{"formula": "TiZn2Si", "sg": "P4/mmm", "xc": "r²SCAN", "mean Bader effective charge QB of Ti [e]": 1.22, "mean Bader effective charge QB of Zn [e]": -0.19, "mean Bader effective charge QB of Si [e]": -0.85}
{"formula": "C17H17BrO4", "sg": "P-1", "xc": "r2SCAN+rVV10", "mean Bader effective charge QB of C [e]": 0.22, "mean Bader effective charge QB of H [e]": 0.06, "mean Bader effective charge QB of O [e]": -1.17, "mean Bader effective charge QB of Br [e]": -0.08}
{"formula": "Cu₃Au₅", "sg": "No. 123", "xc": "r²SCAN", "mean Bader effective charge QB of Cu [e]": 0.38, "mean Bader effective charge QB of Au [e]": -0.23}
{"formula": "Sn(CH₃)₂(SCN)₂", "sg": "No. 59", "xc": "r2SCAN+rVV10", "mean Bader effective charge QB of Sn [e]": 1.91, "mean Bader effective charge QB of C [e]": 0.04, "mean Bader effective charge QB of N [e]": -1.51, "mean Bader effective charge QB of H [e]": 0.07, "mean Bader effective charge QB of S [e]": 0.27}
{"formula": "SmRh₂Ge₂", "sg": "No. 139", "xc": "r²SCAN", "mean Bader effective charge QB of Sm [e]": 1.62, "mean Bader effective charge QB of Rh [e]": -0.66, "mean Bader effective charge QB of Ge [e]": -0.15}
{"formula": "La5AsTe4", "sg": "I4/mmm", "xc": "r2SCAN+rVV10", "mean Bader effective charge QB of La [e]": 1.52, "mean Bader effective charge QB of As [e]": -1.82, "mean Bader effective charge QB of Te [e]": -1.45}
{"formula": "CuZn₂", "sg": "No. 62", "xc": "r²SCAN", "mean Bader effective charge QB of Cu [e]": -0.19, "mean Bader effective charge QB of Zn [e]": 0.09}
{"formula": "Nb₂RhPd", "sg": "No. 123", "xc": "r²SCAN", "mean Bader effective charge QB of Nb [e]": 0.96, "mean Bader effective charge QB of Rh [e]": -1.02, "mean Bader effective charge QB of Pd [e]": -0.91}
{"formula": "CoCrTeO₆", "sg": "No. 163", "xc": "r2SCAN+U", "mean Bader effective charge QB of Co [e]": 1.53, "mean Bader effective charge QB of Cr [e]": 2.04, "mean Bader effective charge QB of Te [e]": 3.41, "mean Bader effective charge QB of O [e]": -1.16}
{"formula": "AgGeF₅", "sg": "No. 15", "xc": "r²SCAN", "mean Bader effective charge QB of Ag [e]": 0.86, "mean Bader effective charge QB of Ge [e]": 2.79, "mean Bader effective charge QB of F [e]": -0.73}
{"formula": "In4GaI5", "sg": "I4/m", "xc": "r2SCAN+rVV10", "mean Bader effective charge QB of In [e]": 0.62, "mean Bader effective charge QB of Ga [e]": 0.56, "mean Bader effective charge QB of I [e]": -0.61}
{"formula": "HfTi₄Rh₅", "sg": "No. 123", "xc": "r²SCAN", "mean Bader effective charge QB of Hf [e]": 1.47, "mean Bader effective charge QB of Ti [e]": 1.46, "mean Bader effective charge QB of Rh [e]": -1.47}